{"formula": "monoclinic TiPbO3", "sg": "P2_1/m", "xc": "MACE-MPA-0 (machine-learned potential)", "volume of the conventional unit cell [Å³]": 165.8, "number of atoms in the cell": 10}
{"formula": "orthorhombic PbPu", "sg": "Cmmm", "xc": "DFT-PBEsol", "volume of the conventional unit cell [Å³]": 105.8, "number of atoms in the cell": 4}
{"formula": "monoclinic VMgF6", "sg": "C2/m", "xc": "DFT-HSE06", "volume of the conventional unit cell (48 atoms) [Å³]": 678.1}
{"formula": "orthorhombic Ni4ZrTiHfSi4", "sg": "Imm2", "xc": "DFT-r2SCAN", "volume of the conventional unit cell (22 atoms) [Å³]": 298.5}
{"formula": "orthorhombic Cu5Ti", "sg": "Cmmm", "xc": "DFT-r2SCAN", "volume of the conventional unit cell (Z = 2) [Å³]": 148.2}
{"formula": "orthorhombic Ni2ZrHf", "sg": "Amm2", "xc": "DFT-r2SCAN", "volume of the conventional unit cell [Å³]": 130.1, "number of formula units Z": 2, "volume per atom [Å³]": 16.26}
{"formula": "rhombohedral Ho4Sr3O9", "sg": "R3", "xc": "DFT-r2SCAN", "volume of the conventional unit cell (hexagonal axes) [Å³]": 762.7, "number of atoms in the cell": 48, "volume per atom [Å³]": 15.89}
{"formula": "tetragonal AlCuMg2Te4", "sg": "I-42m", "xc": "vdW-DF3-opt2", "volume of the conventional unit cell [Å³]": 488.1, "number of formula units Z": 2, "volume per atom [Å³]": 30.51}
{"formula": "orthorhombic Nb2ZrHfSi8", "sg": "Imm2", "xc": "MACE-MPA-0 (machine-learned potential)", "volume of the conventional unit cell [Å³]": 377.5, "number of atoms in the cell": 24, "volume per atom [Å³]": 15.73}
{"formula": "Magnéli phase V5O9", "sg": "P-1", "xc": "RPBE", "volume of the conventional unit cell (Z = 2) [Å³]": 292.6, "volume per atom [Å³]": 10.45}
{"formula": "CuAu-ordered AlCuS2", "xc": "DFT-r2SCAN", "volume of the conventional unit cell (4 atoms) [Å³]": 73.28, "volume per atom [Å³]": 18.32}
{"formula": "trigonal In4Sc2Na3K3O12", "sg": "P-3m1", "xc": "DFT-r2SCAN", "volume of the conventional unit cell [Å³]": 315.6, "number of formula units Z": 1}
{"formula": "tetragonal CoIrTa4", "sg": "P4/mcc", "xc": "PET-OMat-S (machine-learned potential)", "volume of the conventional unit cell (Z = 2) [Å³]": 199.5}
{"formula": "tetragonal MgCsSb", "sg": "P4/nmm", "xc": "r2SCAN+rVV10", "volume of the conventional unit cell (6 atoms) [Å³]": 214.1}
{"formula": "tetragonal Rh2Ni4Ac3B6C3", "sg": "I4/mmm", "xc": "DFT-PBEsol", "volume of the conventional unit cell (Z = 2) [Å³]": 447.5, "volume per atom [Å³]": 12.43}
{"formula": "LiIBr2", "sg": "C2/m", "xc": "AM05", "volume of the conventional unit cell [Å³]": 260.2, "number of formula units Z": 2, "volume per atom [Å³]": 32.53}
{"formula": "trigonal Mn5BiTe8", "sg": "P3m1", "xc": "r2SCAN+rVV10", "volume of the conventional unit cell (Z = 2) [Å³]": 759.6}
{"formula": "double perovskite NbInBa2O6", "xc": "r2SCANh", "volume of the conventional unit cell [Å³]": 568.4, "number of formula units Z": 4, "volume per atom [Å³]": 14.21}
{"formula": "O3-NiO2", "xc": "r2SCAN+U", "volume of the conventional unit cell (hexagonal axes) [Å³]": 92.43, "number of atoms in the cell": 9, "volume per atom [Å³]": 10.27}
{"formula": "orthorhombic MoZrGeSi3", "sg": "Amm2", "xc": "DFT-PBE", "volume of the conventional unit cell (12 atoms) [Å³]": 186.7}
{"formula": "B2 TiAu", "sg": "Pm-3m", "xc": "DFT-PBEsol", "volume of the conventional unit cell [Å³]": 33.44, "number of atoms in the cell": 2, "volume per atom [Å³]": 16.72}
{"formula": "cubic Pd2Si", "sg": "Fm-3m", "xc": "r2SCAN+rVV10", "volume of the conventional unit cell (12 atoms) [Å³]": 182.8, "volume per atom [Å³]": 15.23}
{"formula": "WRh3", "sg": "P63/mmc", "xc": "DFT-r2SCAN", "volume of the conventional unit cell [Å³]": 112.3, "number of formula units Z": 2}
{"formula": "orthorhombic CuSi2N3", "sg": "Cmc2_1", "xc": "DFT-r2SCAN", "volume of the conventional unit cell (24 atoms) [Å³]": 237.6}
{"formula": "Y4AuTe", "sg": "Pnma", "xc": "DFT-r2SCAN", "volume of the conventional unit cell (24 atoms) [Å³]": 661.0}
{"formula": "tetragonal ZnFeTa4", "sg": "P4/mmm", "xc": "DFT-HSE06", "volume of the conventional unit cell (Z = 1) [Å³]": 96.96}
{"formula": "Ca4Zn2Cd2AsP3", "sg": "Pm", "xc": "MACE-MPA-0 (machine-learned potential)", "volume of the conventional unit cell (12 atoms) [Å³]": 283.9, "volume per atom [Å³]": 23.66}
{"formula": "tetragonal Hf3GeO8", "sg": "I-42m", "xc": "DFT-r2SCAN", "volume of the conventional unit cell (24 atoms) [Å³]": 259.4}
{"formula": "monoclinic Cr2C3N6", "sg": "C2/m", "xc": "r2SCAN+rVV10", "volume of the conventional unit cell (Z = 2) [Å³]": 239.6, "volume per atom [Å³]": 10.89}
{"formula": "orthorhombic Ag5PS4Cl2", "sg": "Amm2", "xc": "DFT-PBEsol", "volume of the conventional unit cell [Å³]": 491.8, "number of atoms in the cell": 24, "volume per atom [Å³]": 20.49}
{"formula": "hexagonal MoWC2", "sg": "P-6m2", "xc": "DFT-PBEsol", "volume of the conventional unit cell [Å³]": 40.85, "number of formula units Z": 1, "volume per atom [Å³]": 10.21}
{"formula": "C54-TiSi2", "xc": "PET-MAD-S 1.6 (machine-learned potential)", "volume of the conventional unit cell (24 atoms) [Å³]": 332.5, "volume per atom [Å³]": 13.85}